| formula | space group | functional | MLIP vibrational entropy S_vib at 298 K [J/(mol K)] |
|---|---|---|---|
| Th2SiP6O21 | P21 | PET-MAD, harmonic, on a structure that the potential relaxed and DFT didn't | 510 |